Computed values

Formula  Space group  Functional  Result  experiment
orthorhombic TlCl  Cmcm, orthorhombic  r²SCAN+rVV10  energy above hull 14 meV/atom; cohesive energy 3.03 eV/atom; density 6.78 g/cm³; formation energy with spin-orbit coupling -1.115 eV/atom  TlCl (CsCl type (B2), Pm-3m): density 7 g/cm³; TlCl (CsCl type, Pm-3m): formation enthalpy -204 kJ/mol; TlCl (Pm-3m): cohesive energy 121.7 kcal/mol
monoclinic C₅H₈N₂  P2₁/c, monoclinic  r²SCAN+rVV10  elastic constant (C11) 17.4 GPa; elastic constant (C12) 7.9 GPa; elastic constant (C13) 11.1 GPa; elastic constant (C22) 15.2 GPa; elastic constant (C23) 8.7 GPa; elastic constant (C33) 19.0 GPa  -